Ag3Zn in I4/mmm | DFT-r2SCAN | dip position in the reflection spectrum: 450 nm | reflectivity at the bottom of the spectral dip: 56 %
Tl3SrCd2F9 in P-3m1 | DFT-r2SCAN | n(F 2p) per atom summed over filled states: 5.7 | band center ε_2p − E_VBM of occupied F states: -1.71 eV
trigonal HgLi₂Rb₃F₈ in P-3m1 | DFT-r2SCAN | total magnetic moment per atom: 0.1 μ_B/atom
PdSiSb in P21/c | DFT-r2SCAN | Pd–Si nearest-neighbor distance: 2.43 angstrom | Si–Sb nearest-neighbor distance: 2.62 angstrom
C11H14N2O3 in P1 | r2SCAN+rVV10 | electron effective mass mn* (density of states): 10 m0 | effective density of states for electrons at T = 300 K: 8.1e+20 per cm³ | energy separation to the next conduction band: 0.10 eV | effective mass of holes: 4.0 m0 | hole density-of-states effective mass: 5.3 m0 | Nv at 300 K: 3.1e+20 per cm³
monoclinic Mg₃Sr₂H₁₀ in C2/m | DFT-r2SCAN | elastic stiffness constant C44: 36.6 GPa | elastic stiffness constant C55: 29.0 GPa | elastic stiffness constant C66: 31.8 GPa | elastic stiffness constant C15: -6.5 GPa | elastic stiffness constant C25: 1.6 GPa | elastic stiffness constant C35: 4.4 GPa
tetragonal SnPd₆La in P4/mmm | DFT-r2SCAN | plasma energy ħω_p: 3.60 eV | rms Fermi velocity ⟨v_F²⟩^(1/2): 5.98 ×10⁵ m/s | ρλ: 24.0 ×10⁻¹⁶ Ω m² | lowest Drude plasma frequency: 3.54 eV | maximum plasma frequency: 3.63 eV | resistivity × MFP along the best axis: 23.2 ×10⁻¹⁶ Ω m²
orthorhombic Sc₅Ge₂Bi₂ in Cmce | DFT-r2SCAN | reflectance at 450 nm: 41 % | reflectance at 550 nm: 44 % | reflectance at 633 nm: 45 % | reflectance at 650 nm: 45 %
monoclinic CdBi₈La₈Ca₇Ba₈O₄₈ in C2/m | r2SCANh | E_form: -2.6 eV atom⁻¹
orthorhombic NbTi₂ in Cmcm | r2SCAN+SOC | E_form: 0.1 eV atom⁻¹
monoclinic Ga₂InZn in P2₁/m | DFT-r2SCAN | E_form: 0.1 eV atom⁻¹
monoclinic Sr₂AgAs₂O₈(010) in C2/m, top layer a half-occupied layer of O, then Sr₂AgAs₂O₄ | DFT-r2SCAN | Δz of surface O (positive away from the slab center): -0.23 angstrom
orthorhombic GaCu₆Sb in Pmm2, [001]–[100] shear strain: +2.25% | DFT-PBEsol | theoretical band-gap energy: 0.0 eV
monoclinic PdSe₂ in P2₁/c, I(Se) | r2SCAN+rVV10 with HSE06 band edges | unpaired electron count at charge +1: 0.00 | unpaired electron count at charge 0: 1 | unpaired electron count at charge -1: 0.00
orthorhombic Au₂K₈OSe in Cmmm | DFT-r2SCAN | ε1 at 633 nm: 3.6 | absorptive part ε2 of the complex permittivity for 633 nm light: 0.99
tetragonal WBaS₄ in I4₁/a | DFT-PBEsol | E_form: -1.0 eV atom⁻¹